DFT results

1. BaAg₂Ge₂ (I4/mmm, tetragonal): DFT-r2SCAN unit cell volume (10 atoms) 229.9 Å³
2. AuScZn₂ (Fm3̄m, cubic): DFT-r2SCAN cell volume V 258.6 Å³, number of atoms in the cell 16
3. LuOCl (C2/m, monoclinic): r2SCAN+D3(BJ) cell volume V (12 atoms) 218.5 Å³
4. IrAl5 (I4/mcm): r2SCAN+rVV10 unit cell volume 396.3 Å³, number of formula units Z 4
5. Mo₂TiSiC₄ (P3m1, trigonal): OFR2 volume of the conventional unit cell 97.39 Å³, number of atoms in the cell 8
6. Mg₂HgO₃ (P6̄m2, hexagonal): MACE-MPA-0 (machine-learned potential) cell volume V (Z = 2) 166.8 Å³, volume per atom 13.90 Å³
7. Bi₂O₃ (C2, monoclinic): r2SCAN+D4 unit cell volume 168.2 Å³, number of formula units Z 2
8. HfNbO₄ (P4̄m2, tetragonal): SevenNet-0 (machine-learned potential) cell volume 67.46 Å³, number of atoms in the cell 6
9. Fr6S2IBr (P-6m2): MS-PBEl unit cell volume 607.2 Å³, number of formula units Z 1
10. LaRuIrAsP (C2221): HISS unit-cell volume 364.8 Å³, number of atoms in the cell 20
11. HgCdSiTe₄ (P4̄2₁m, tetragonal): r2SCAN+rVV10 unit cell volume (Z = 2) 471.9 Å³
12. SrSnS₂ (Pmc2₁, orthorhombic): AM05 unit-cell volume (8 atoms) 209.4 Å³
13. Ba₃Fe₂S₆ (I4/mmm, tetragonal): DFT-PBEsol (remark: not the ground state) cell volume V (22 atoms) 523.7 Å³
14. Li5Mn3O8 (P1): DFT-r2SCAN cell volume V 133.3 Å³, number of formula units Z 1, volume per atom 8.330 Å³
15. RbAg₂SbS₄ (P3₂21, trigonal): r2SCAN0 unit cell volume 645.4 Å³, number of formula units Z 3
16. Zr₂Ir₂Ga (C2/c, monoclinic): DFT-r2SCAN unit cell volume (20 atoms) 354.2 Å³